First-principles data

formula; space group; functional; result
Fe2RhCu; P4/mmm; r²SCAN; "unit cell volume (Z = 1) 50.16 Å³; volume per atom 12.54 Å³"
ScNb2Zn6; P6/mmm; PET-OMat-S (machine-learned potential); "volume of the unit cell 145.8 Å³; number of atoms in the cell 9"
HgCdTe2; I-42d; r²SCAN+rVV10; "unit-cell volume 554.6 Å³; number of formula units Z 4"
Ta2HgC; P-3m1; r²SCAN; "unit-cell volume 124.2 Å³; number of formula units Z 2"
NeCs2SiF6; Fm-3m; r²SCAN0; "volume of the conventional unit cell 708.8 Å³; number of formula units Z 4; volume per atom 17.72 Å³"
Fe4PtPd3; P4/mmm; PBEsol; "volume of the unit cell 106.0 Å³; number of formula units Z 1; volume per atom 13.25 Å³"
YAg5Te4; P2/c; r²SCAN+rVV10; cell volume (Z = 2) 516.6 Å³
CdAs2; I4122; PBEsol; unit-cell volume (Z = 4) 294.9 Å³
Sr6Ca2Co5Fe3O24; P1; r²SCAN+U; "volume of the conventional unit cell (Z = 1) 450.0 Å³; volume per atom 11.25 Å³"
Ga3AlN4; Pm; GFN1-xTB (tight binding); "unit cell volume 102.4 Å³; number of atoms in the cell 8"
Ba5Ca; P4/mmm; PBEsol; "cell volume 331.2 Å³; number of atoms in the cell 6"
NiFe3S6; Cm; r²SCAN; "unit cell volume 352.8 Å³; number of atoms in the cell 20"
Sr2SnCl8; C2/m; r²SCAN; "unit cell volume 623.4 Å³; number of formula units Z 2; volume per atom 28.34 Å³"
Pd (palladium); Fm-3m; r²SCAN; "unit cell volume 59.67 Å³; number of atoms in the cell 4"
SrCuSn; P63/mmc; HISS+SOC; "volume of the conventional unit cell 165.8 Å³; number of atoms in the cell 6; volume per atom 27.63 Å³"
NaAuCl2; P4/mmm; WC; "conventional cell volume (Z = 1) 83.28 Å³; volume per atom 20.82 Å³"
TiB; I41/amd; optPBE-vdW; "unit cell volume 171.1 Å³; number of atoms in the cell 16"
zinc-blende CdS; F-43m; PBE; "unit-cell volume 207.0 Å³; number of formula units Z 4"
RbBeAs; P63/mmc; PBEsol; "unit cell volume (6 atoms) 143.5 Å³; volume per atom 23.91 Å³"
MgHgZn2S4; I-42m; r²SCAN; "cell volume V 348.5 Å³; number of formula units Z 2"
Zn4O3S; I-42m; PBEsol; "volume of the conventional unit cell 214.3 Å³; number of formula units Z 2; volume per atom 13.39 Å³"
Na3AgSn2O6; C2/m; r²SCAN; "unit-cell volume (24 atoms) 298.3 Å³; volume per atom 12.43 Å³"
AuCu2AsTe4; I-42m; r²SCAN; "volume of the conventional unit cell 443.8 Å³; number of atoms in the cell 16"
W2Ta3Ni; P4/mmm; r²SCAN; "unit-cell volume 95.98 Å³; number of formula units Z 1; volume per atom 16.00 Å³"